First-principles data

With r2SCAN shifted to the HSE06 gap, we obtain for Sr$_{5}$Ga$_{2}$F$_{16}$ (Ccce) a long-wavelength refractive index of 1.45, a high-frequency relative permittivity of 2.11, an index of refraction n for 589 nm light of 1.46, a Δn (long-wavelength limit) of 0.007, a birefringence at a wavelength of 589 nm of 0.008 and an Abbe number of 110.

With r2SCAN shifted to the HSE06 gap, we obtain for CuAs2O6 (C2/m) a long-wavelength refractive index of 1.94, a high-frequency relative permittivity of 3.75, an index of refraction n for 589 nm light of 1.97, a Δn (long-wavelength limit) of 0.121, a birefringence at a wavelength of 589 nm of 0.140 and an Abbe number of 36.

With r2SCAN+U shifted to the HSE06 gap, we obtain for CoMnIO$_{6}$ (P$\bar{3}$1c) a long-wavelength refractive index of 2.16, a high-frequency relative permittivity of 4.65, an index of refraction n for 589 nm light of 2.25, a Δn (long-wavelength limit) of 0.146, a birefringence at a wavelength of 589 nm of 0.169 and an Abbe number of 15.

With r2SCAN+rVV10 shifted to the HSE06 gap, we obtain for BaLaCuTe3 (Pnma) a long-wavelength refractive index of 2.78, a high-frequency relative permittivity of 7.75, an index of refraction n for 589 nm light of 3.19, a Δn (long-wavelength limit) of 0.091, a birefringence at a wavelength of 589 nm of 0.161 and a direct absorption onset at α = 1 μm⁻¹ of 1.91 eV.

Calculations on Rb$_{3}$Ca$_{2}$I$_{2}$Cl$_{5}$ (I4/mmm) with r2SCAN shifted to the HSE06 gap + SOC yield a long-wavelength refractive index of 1.70, a high-frequency relative permittivity of 2.89, an index of refraction n for 589 nm light of 1.73, a Δn (long-wavelength limit) of 0.022, a birefringence at a wavelength of 589 nm of 0.026 and an Abbe number of 33.

With r2SCAN+rVV10 shifted to the HSE06 gap, we obtain for C$_{14}$H$_{32}$Br$_{6}$P$_{2}$Se (P$\bar{1}$) a long-wavelength refractive index of 1.86, a high-frequency relative permittivity of 3.46, an index of refraction n for 589 nm light of 1.93, a Δn (long-wavelength limit) of 0.176, a birefringence at a wavelength of 589 nm of 0.239 and an Abbe number of 15.

Calculations on ScIn$_{2}$NpO$_{8}$ (Cmmm) with r2SCAN shifted to the HSE06 gap + SOC yield a long-wavelength refractive index of 2.19, a high-frequency relative permittivity of 4.78, an index of refraction n for 589 nm light of 2.35, a Δn (long-wavelength limit) of 0.176, a birefringence at a wavelength of 589 nm of 0.205 and a direct absorption onset at α = 1 μm⁻¹ of 2.27 eV.

With r2SCAN+rVV10 shifted to the HSE06 gap, we obtain for PaOBr (C2/m) a long-wavelength refractive index of 3.49, a high-frequency relative permittivity of 12.2, an index of refraction n for 589 nm light of 2.76, a Δn (long-wavelength limit) of 0.640, a birefringence at a wavelength of 589 nm of 2.319 and a direct absorption onset at α = 1 μm⁻¹ of 1.06 eV.

With r2SCAN shifted to the HSE06 gap + SOC, we obtain for Sr$_{2}$PbBiP (P2$_{1}$/m) a long-wavelength refractive index of 4.45, a high-frequency relative permittivity of 19.8, an index of refraction n for 589 nm light of 2.88, a Δn (long-wavelength limit) of 2.548, a birefringence at a wavelength of 589 nm of 2.127 and a direct absorption onset at α = 1 μm⁻¹ of 0.45 eV.

Calculations on Ca$_{2}$CeWO$_{6}$ (R$\bar{3}$) with r2SCAN+U shifted to the HSE06 gap yield a long-wavelength refractive index of 2.09, a high-frequency relative permittivity of 4.37, an index of refraction n for 589 nm light of 2.13, a Δn (long-wavelength limit) of 0.021, a birefringence at a wavelength of 589 nm of 0.109 and a direct absorption onset at α = 1 μm⁻¹ of 1.91 eV.

Calculations on Na$_{5}$CoH$_{8}$ (Cmmm) with r2SCAN shifted to the HSE06 gap yield a long-wavelength refractive index of 1.61, a high-frequency relative permittivity of 2.58, an index of refraction n for 589 nm light of 1.64, a Δn (long-wavelength limit) of 0.018, a birefringence at a wavelength of 589 nm of 0.021 and an Abbe number of 28.

Calculations on ZnPtF$_{5}$ (C2/c) with r2SCAN shifted to the HSE06 gap yield a long-wavelength refractive index of 1.95, a high-frequency relative permittivity of 3.81, an index of refraction n for 589 nm light of 2.24, a Δn (long-wavelength limit) of 0.822, a birefringence at a wavelength of 589 nm of 1.423 and a direct absorption onset at α = 1 μm⁻¹ of 2.90 eV.